Simulation summary

r2SCAN meta-GGA predicts that orthorhombic ScZr<sub>2</sub>Rh<sub>5</sub> (space group Pbam) has a unit cell volume of 257.4 Å³ and a number of formula units Z of 2.
DFT (PBEsol) gives orthorhombic VGeSi (space group Fdd2) a unit-cell volume of 322.3 Å³ and a number of formula units Z of 8.